Simulation summary

r2SCAN, intrinsic part, bands filled at 300 K gives MgTa9MoGa (P3c1) a spin Hall conductivity σ_SH from the r2SCAN meta-GGA of -584 ħ/e S/cm and an unconventional spin Hall conductivity (r²SCAN, spin polarisation along the spin flow) of 188 ħ/e S/cm.